* HfTi2N4 [Cmcm]: r2SCAN + SOC (remark: The undoped crystal's own electrons and holes change the coefficient by 10 μV/K or more up to 10²¹ per cm³ at 300 K, up to 10²¹ at 600 K and up to 10²¹ at 900 K, and the second set's often at heavier doping and lower temperature too. Those values hang on the overlap, and on giving electrons and holes the same relaxation time. r2SCAN can close a real gap. HSE06 gives these bands no gap) undoped electrical conductivity over relaxation time along the a axis at 300 K 27 ×10¹⁸ per Ω m s, undoped electrical conductivity over relaxation time along the a axis at 600 K 29 ×10¹⁸ per Ω m s, undoped electrical conductivity over relaxation time along the a axis at 900 K 34 ×10¹⁸ per Ω m s, intrinsic σ/τ along b at 300 K 19 ×10¹⁸ per Ω m s, intrinsic σ/τ along b at 600 K 20 ×10¹⁸ per Ω m s, intrinsic σ/τ along b at 900 K 22 ×10¹⁸ per Ω m s